Calculated properties

Calculations on TaNbCo<sub>4</sub>Al<sub>6</sub> [I4/mmm] with LDA yield a unit cell volume of 303.3 Å³ and a number of atoms in the cell of 24.
Calculations on orthorhombic LaGaO3 [Pnma] with optB88-vdW yield a unit cell volume (20 atoms) of 242.2 Å³.
With PBE, we obtain for DyBi<sub>2</sub>O<sub>4</sub>I [P4/mmm] a unit cell volume of 151.7 Å³ and a number of atoms in the cell of 8.
With PET-OMat (a learned potential that was trained on PBE), at its own relaxed structure and not DFT's, we obtain for AlB2-type HfB<sub>2</sub> a unit cell volume (Z = 1) of 29.85 Å³.
With PET-OMat-S (machine-learned potential), we obtain for Li<sub>2</sub>BaCaBi<sub>2</sub> [C2/m] a unit cell volume of 358.5 Å³, a number of atoms in the cell of 12 and a volume per atom of 29.87 Å³.
With SevenNet-l3i5+D3(BJ) (machine-learned potential), we obtain for Ba3HfTi2O9 [Amm2] a unit cell volume of 412.5 Å³ and a number of formula units Z of 2.
Calculations on SrCa<sub>3</sub>S<sub>4</sub> [P4/mmm] with PBEsol yield a unit cell volume (8 atoms) of 187.9 Å³.
With GAM, we obtain for Ba<sub>2</sub>Se<sub>3</sub> [P-1] (remark: doubtful: it relaxed to a cell whose proportions differ from the given one's by over 8%) a unit cell volume of 182.9 Å³ and a number of formula units Z of 1.
With MACE-MPA-0+D3(BJ) (machine-learned potential), we obtain for ZrCl<sub>4</sub> [P2/c] a unit cell volume of 284.3 Å³ and a number of atoms in the cell of 10.
Calculations on BaCuBi [P-6m2] with r2SCAN yield a unit cell volume (Z = 1) of 92.81 Å³.
Calculations on Mg<sub>2</sub>Ge<sub>3</sub>O<sub>8</sub> [P6<sub>3</sub>mc] with PBE yield a unit cell volume of 277.6 Å³ and a number of formula units Z of 2.
Calculations on Tl<sub>2</sub>S [P-3m1] with PBEsol (remark: doubtful: it relaxed to a cell whose proportions differ from the given one's by over 8%) yield a unit cell volume of 87.55 Å³ and a number of formula units Z of 1.
Calculations on La3LiAu2O6 [C2/m] with MACE-MPA-0 (machine-learned potential) yield a unit cell volume (Z = 2) of 460.9 Å³ and a volume per atom of 19.20 Å³.
With PBEsol, we obtain for ZrAgSi2 [P4/nmm] a unit cell volume (Z = 2) of 132.3 Å³.
Calculations on TiSiCO<sub>6</sub> [P2] with PBE yield a unit cell volume (Z = 1) of 122.5 Å³ and a volume per atom of 13.61 Å³.
With PBEsol, we obtain for Ti<sub>2</sub>InS [R3m] a unit cell volume (hexagonal axes) of 206.5 Å³, a number of formula units Z of 3 and a volume per atom of 17.21 Å³.
Calculations on Ta<sub>2</sub>Nb<sub>3</sub> [Fmmm] with TM yield a unit cell volume of 357.7 Å³, a number of formula units Z of 4 and a volume per atom of 17.89 Å³.
With PBEsol, we obtain for Ta4AlPb [I422] a unit cell volume of 220.8 Å³, a number of formula units Z of 2 and a volume per atom of 18.40 Å³.
With MACE-MPA-0 (machine-learned potential), we obtain for zinc-blende HgO a unit cell volume (Z = 4) of 149.9 Å³.
With r2SCAN, we obtain for V13In2 [P4/mmm] a unit cell volume of 227.1 Å³ and a number of atoms in the cell of 15.
Calculations on RbCaAlF<sub>6</sub> [F-43m] with r²SCAN0 yield a unit cell volume (36 atoms) of 536.4 Å³.
Calculations on Ba2Nb5O5N4 [P4/mmm] with r2SCAN yield a unit cell volume of 217.8 Å³, a number of formula units Z of 1 and a volume per atom of 13.61 Å³.
Calculations on NaBa<sub>3</sub>RuO<sub>6</sub> [R-3c] with r2SCAN yield a unit cell volume (hexagonal axes, Z = 6) of 1058 Å³.
Calculations on SmBiS3 [Pnma] with r²SCAN+rVV10 yield a unit cell volume (20 atoms) of 476.8 Å³ and a volume per atom of 23.84 Å³.